Computed values

crystal & symmetry & functional & result \\
\hline
AlB$_5$N$_6$ & P31m & PET-MAD-S 1.6 (machine-learned potential) & unit-cell volume (12 atoms) 78.79 Å³; volume per atom 6.566 Å³ \\
MgZn3O4 & Amm2 & rigid-ion Morse (force field) & unit-cell volume 196.1 Å³; number of formula units Z 2; volume per atom 12.26 Å³ \\
La3CuNi & Cmcm & DFT-HSE06 & unit cell volume 538.6 Å³; number of atoms in the cell 20 \\
Ta$_5$As$_6$ & P6$_3$/mcm & DFT-PBE & cell volume 414.3 Å³; number of formula units Z 2 \\